Simulation summary

compound; space group; method; longest Se bond length in the first coordination shell [Å]
BeSe2; Pnnm; HSE; 2.460